r²SCAN gives trigonal RuRhBaO6 (P312) (for T = 300 K) a κph of 5.5 W/(m K), a kL (no isotope scattering) of 5.6 W/(m K), a lattice thermal conductivity κL for 100 nm grains of 4.5 W/(m K), a lattice thermal diffusivity of 2.6 mm²/s, a heat capacity at constant volume (Cv) of 2.15 MJ/(m³ K) and an anharmonic linewidth/frequency (heat-capacity-weighted, %) of 1.5. r²SCAN predicts that tetragonal Ru4NiSc5 (P4/mmm) has a volume-specific absorption cross-section σ_abs/V of a small sphere in H₂O (400–700 nm) of 16 μm²/μm³ and a volume-specific absorption cross-section σ_abs/V of a small sphere in H₂O (700–1350 nm) of 8.6 μm²/μm³. r²SCAN gives monoclinic EuKGe2O6 (C2/c) a density of states effective mass for electrons of 11 m_0, a Nc at room temperature of 9.2e+20 cm⁻³, an energy separation to the next conduction band of the same spin of 0.00 eV, an energy offset to the CBM of the other spin channel of 3.37 eV, a hole effective mass mp* of 29 m_0 and a hole DOS mass mdh of 9.0 m_0. GGA-PBEsol predicts that hexagonal AuCeGe (P63mc) ((11-20) biaxial strain, ε = -0.8%) has a strain perpendicular to the (11-20) plane of 0.677 %. r²SCAN predicts that hexagonal Rh3LuB2 (P6/mmm) has a Lu 5d partial density of states at the Fermi level per eV per Lu atom of 0.31, a Lu 4f partial density of states at the Fermi level per eV per Lu atom of 0.002, a Rh 4d partial density of states at the Fermi level per eV per Rh atom of 0.38 and a B 2p partial density of states at the Fermi level per eV per B atom of 0.19. r²SCAN predicts that Sn2Ge2S3Se (Cm) (remark: doubtful: it relaxed to a cell whose proportions differ from the given one's by over 8%) has a lowest optical phonon frequency at Γ (imaginary shown as negative) of 57.24 1/cm. r2SCAN+U gives NaPu4Cl10 (I4/m) a formation enthalpy of -2.4 eV per atom. r2SCAN+rVV10 predicts that monoclinic SnAg3Se2S2 (C2) has a N(EF) including spin-orbit coupling of 0.70 per eV per atom. r²SCAN predicts that cubic Al20V2Er (Fd-3m) has a root-mean-square displacement of Er along one axis at 0 K of 0.036 Å, a root-mean-square displacement of V along one axis at 0 K of 0.038 Å and a root-mean-square displacement of Al along one axis at 0 K of 0.055 Å. HSE gives Ag2SnSe2Te (Cmc21) (at 1.5 GPa) a lattice parameter a of 12.78 Å, a cell length b of 7.556 Å, a lattice constant c of 7.210 Å, a mass density of 5.914 g/cm^3, an average nearest-neighbor distance of 2.586 Å and a shortest Ag–X distance (X in the first shell) of 2.621 Å. r²SCAN predicts that orthorhombic SnZnAsP (I212121) has a Zn a-axis RMS displacement at 298 K of 0.107 Å, a b-axis RMS displacement of Zn at 298 K of 0.106 Å, an rms vibrational amplitude of zinc in the c direction at 298 K of 0.107 Å, a Sn a-axis RMS displacement at 298 K of 0.093 Å, a b-axis RMS displacement of Sn at 298 K of 0.092 Å and an rms vibrational amplitude of tin in the c direction at 298 K of 0.092 Å. r2SCAN+U gives magnesioferrite (Fe2MgO4) (for T = 600 K) a frequency below which phonons contribute 50% of κL in 100 nm grains of 97 1/cm and a frequency below which phonons contribute 90% of κL in 100 nm grains of 276 1/cm. HSE gives substitutional C on the O site in rhombohedral Y6TeO12 (R-3) (at (0.04, 0.18, 0.89), Wyckoff 18f) a transition level (4+/3+) above Ev of 1.84 eV, a transition level (4+/3+) below Ec of 2.91 eV, a donor level (+/0) above Ev of 3.01 eV and a donor level (+/0) below Ec of 1.74 eV. r²SCAN predicts that Ba3In4Sn7 (C2/m) has a Ba 5d partial density of states at the Fermi level per eV per Ba atom of 0.29, an In 5s partial density of states at the Fermi level per eV per In atom of 0.11, an In 5p partial density of states at the Fermi level per eV per In atom of 0.20, a Sn 5s partial density of states at the Fermi level per eV per Sn atom of 0.070 and a Sn 5p partial density of states at the Fermi level per eV per Sn atom of 0.32. HSE06 with spin–orbit coupling gives tetragonal GaNi2Zr2Sb (I-42d) an undoped electrical conductivity over relaxation time along the a axis at 600 K of 0.017 ×10¹⁸ per Ω m s, an undoped electrical conductivity over relaxation time along the a axis at 900 K of 0.31 ×10¹⁸ per Ω m s, a c-axis electrical conductivity per relaxation time σ/τ of the undoped material at 600 K of 0.013 ×10¹⁸ per Ω m s and a c-axis electrical conductivity per relaxation time σ/τ of the undoped material at 900 K of 0.25 ×10¹⁸ per Ω m s. r²SCAN predicts that orthorhombic Ir2MnCa2 (Immm) has a Ca 3d partial density of states at the Fermi level per eV per Ca atom of 0.20, a Mn 3d partial density of states at the Fermi level per eV per Mn atom of 0.25 and an Ir 5d partial density of states at the Fermi level per eV per Ir atom of 0.51.